## Al$_3$PAs$_2$ (space group Cmc2$_1$)
DFT (PBEsol) results
remark: without LO-TO splitting
ω$_{max}$(Γ): 420 cm⁻¹

## Al$_3$SnB$_4$O$_{12}$ (space group R32)
r2SCAN meta-GGA results
remark: without LO-TO splitting
ω$_{max}$(Γ): 1330 cm⁻¹

## Ag$_3$Cu (space group P-6m2)
EAM (force field) results
remark: without LO-TO splitting
ω$_{max}$(Γ): 199 cm⁻¹

## GaHf$_4$V$_3$ (space group Pmmm)
rVV10 results
remark: doubtful; without LO-TO splitting
ω$_{max}$(Γ): 215 cm⁻¹